| compound | space group | case | method | remark | result |
|---|---|---|---|---|---|
| rhombohedral Al₄C₃(0001)/cubic BAs(111)A, lattice match 2 | - | - | r2SCAN+rVV10 | - | interface separation energy 1.41 J/m²; shortest film–substrate distance 1.76 Å; interface dipole -1.03 eV |
| Co₃CrP₄ | Pm, monoclinic | - | r2SCAN | - | electronic DOS at the Fermi energy 0.28 per eV per atom |
| Pt₂NbSSe₅ | P3m1, trigonal | - | r2SCAN+D3(BJ) | - | volume per atom 21.4 Å3/atom |
| Ti2FeIn | P4/mmm | - | r2SCAN | With all its spins parallel, the crystal lies 20 meV per spin above this order in r2SCAN, which is far more than in the model. So its spins don't follow the model, and none of these values can be relied on | Néel temperature TN 629 K; magnetic transition temperature from mean-field theory (MFT) 977 K; paramagnetic Curie–Weiss temperature 919 K; magnon bandwidth 350 meV |
| HBiSe₂O₆ | Cc, monoclinic | 2D sheet, 2 layers thick | r2SCAN+D3(BJ) | - | cleavage energy 0.35 J/m² |
| ZnBa₃Sb₂O₉ | P-3m1, trigonal | - | r2SCAN | - | calculated VBM–CBM gap 0.98 eV |
| SnVS₄ | P2₁/c, monoclinic | neutral S monovacancy (next to 1 S and 1 V), supercell size: 24 atoms | HSE06 | - | D(E) averaged from about 0.4 eV below to about 0.4 eV above EF 0.236 states/eV per atom; spin polarization P close to the Fermi level 30.19 %; total magnetic moment per cell 5.781 Bohr magnetons; largest atomic spin magnetic moment 1.758 Bohr magnetons |
| IrAc₂CaO₆ | P2₁/c, monoclinic | - | r2SCAN | - | ⟨q_Bader⟩(Ca) 1.53 e; ⟨q_Bader⟩(Ac) 2.27 e; ⟨q_Bader⟩(Ir) 1.72 e; ⟨q_Bader⟩(O) -1.30 e |
| ZrCaSO₆ | P312, trigonal | - | BEEF-vdW | - | bulk modulus B 104 GPa |
| Ba2CaI6 | P21/c | - | diffusion Monte Carlo on cohesion (with LDA's fixed nodes) | - | atomisation energy per atom calculated with diffusion QMC 3.52 eV per atom |
| Pb₅Sr₃O₈ | I4mm, tetragonal | - | r2SCAN | - | calculated density 7.854 g/cm3; average nearest-neighbor distance 2.325 Å; cell length a 8.439 Å; lattice parameter c 8.471 Å; Sr-site bond length averaged over the 4 nearest neighbours 2.458 Å |
| Sr2NiIrGa4 | Amm2 | - | r2SCAN | - | unscreened Drude plasma energy 3.90 eV; minimum unscreened ħω_p over polarizations 2.79 eV; lowest plasmon energy 12.95 eV; localized surface plasmon resonance quality factor −ε1/ε2 at 633 nm 0.66; total solar absorptance of an opaque surface 41 %; daylight transmittance of a 10 nm film 42 % |
| 4H-SiC | P63mc | Ti on Si's site next to a vacancy of Si | r2SCAN | Ti_Si–v_Si(+1) can rearrange into a lower defect; Ti_Si–v_Si(0) can rearrange into a lower defect; Ti_Si–v_Si can rearrange into a lower defect | E(0/+1) - E_VBM -0.18 eV |
| B20 AlPt | - | - | r2SCAN | - | orbital-resolved DOS at EF for Pt 5d (eV⁻¹ per Pt atom) 0.10; orbital-resolved DOS at EF for Al 3p (eV⁻¹ per Al atom) 0.13 |
| IrNbHf₂O₈ | Cmm2, orthorhombic | - | LDA | doubtful: it includes the strain energy of another functional's geometry | enthalpy of formation -2.97 eV per atom |
| cubic Pd(100)/TiSi₂(010) (Cmcm) | - | - | r2SCAN+rVV10 | - | interface separation energy 4.72 J/m²; shortest film–substrate distance 2.33 Å; work function difference (film minus the substrate) -0.14 eV |
| SnNi₁₄Ti | P4/mmm, tetragonal | - | r2SCAN | - | magnetization M 0.44 μB per atom |
| Ba3LaAu2Ga6 | P6/mmm | - | r2SCAN | - | orbital-resolved DOS at EF for Ba 5d (eV⁻¹ per Ba atom) 0.54; orbital-resolved DOS at EF for La 5d (eV⁻¹ per La atom) 1.23; orbital-resolved DOS at EF for La 4f (eV⁻¹ per La atom) 0.11; orbital-resolved DOS at EF for Au 5d (eV⁻¹ per Au atom) 0.090; orbital-resolved DOS at EF for Ga 4s (eV⁻¹ per Ga atom) 0.036; orbital-resolved DOS at EF for Ga 4p (eV⁻¹ per Ga atom) 0.77 |
| RaCl₄ | C2/m, monoclinic | - | HSE06 | - | calculated VBM–CBM gap 3.82 eV |
| Cs2HgTaBr6 | Pmmn | - | r2SCAN+rVV10 | - | calculated minimum direct band gap 0.53 eV; calculated E_gap with SO coupling 0.49 eV |
| PmYbS3 | Cmcm | - | r2SCAN | - | enthalpy of formation -2.23 eV per atom |
| Bi₂TbK₃Te₆ | C2/m, monoclinic | - | r2SCAN+rVV10 | - | electron effective mass along the b axis 0.31 m_0; conduction-band effective mass along a 0.32 m_0; effective electron mass along c* 8.2 m_0 |
| Li4Ba | P63/mmc | - | r2SCAN | - | ħω_p 2.70 eV; Fermi velocity vF (rms) 3.84 ×10⁵ m/s; product of resistivity and mean free path 28.2 ×10⁻¹⁶ Ω m²; minimum plasma frequency 2.41 eV; maximum Drude plasma frequency 3.21 eV; ρλ along the most favorable axis 23.0 ×10⁻¹⁶ Ω m² |
| TbFrTe₂ | R-3m, rhombohedral | - | r2SCAN+rVV10 shifted to the HSE06 gap | 4f levels left out | calculated absorption onset relative to the band gap 0.80 eV; direct-transition absorption onset at α = 10 × 10⁴ cm⁻¹ 2.76 eV; direct absorption coefficient at 589 nm 0.00 per μm; limiting efficiency of a 0.5-micrometre-thick solar cell based on the direct absorption spectrum 6.3 % |
| (111) InSc₃O surface | Pm-3m, cubic | top layer a half-occupied layer of O, then Sc₃In | r2SCAN | - | displacement of surface oxygen atoms away from the middle of the slab -0.39 Å |
| Ga₃Cu₂Zr | Cmmm, orthorhombic | - | r2SCAN | - | Cu quadrupolar coupling constant CQ (absolute value) 13.0 MHz; maximum copper nuclear quadrupole resonance (NQR) frequency 6.50 MHz |
| AsP₃ | Cm, monoclinic | - | r2SCAN+rVV10 | - | in-plane me* 0.19 m_0; electron DOS effective mass 0.32 m_0; effective conduction band density of states (300 K) 4.6e+18 cm^-3; gap to the next-higher conduction band 0.78 eV; hole effective mass 0.21 m_0; hole effective mass parallel to the layers 0.16 m_0 |
| Zr3Zn3Al2 | Cmcm | - | r2SCAN | - | orbital-resolved DOS at EF for Zr 4d (eV⁻¹ per Zr atom) 1.25; orbital-resolved DOS at EF for Zn 3d (eV⁻¹ per Zn atom) 0.026; orbital-resolved DOS at EF for Al 3p (eV⁻¹ per Al atom) 0.26 |
| SiO2 | C222 | - | r2SCAN | - | largest linear electro-optic coefficient 0.05 pm/V; max. electro-optic FOM (n³r) 0.13 pm/V; max. EO figure of merit n³r/εr (εr parallel to the field) 0.04 pm/V |
| MgHg2CdS4 | I-42m | - | r2SCAN and r2SCAN+rVV10 | - | largest linear electro-optic coefficient 9.73 pm/V; max. electro-optic FOM (n³r) 150 pm/V; max. EO figure of merit n³r/εr (εr parallel to the field) 10.9 pm/V |
| Li₂MgSiS₄ | I-42m, tetragonal | - | B3LYP | - | absorption edge at α = 10 μm⁻¹ 5.719 eV; reflectance at 589 nm 12.46 %; real part of the complex refractive index at 589 nm 2.091; extinction coefficient at 589 nm 0.000; real part of the complex refractive index at 193 nm 3.051; extinction coefficient at 193 nm 0.558 |
| KLi2PS4 | I-42m | - | r2SCAN | - | S quadrupolar coupling constant CQ (absolute value) 32.8 MHz; maximum sulfur nuclear quadrupole resonance (NQR) frequency 16.5 MHz |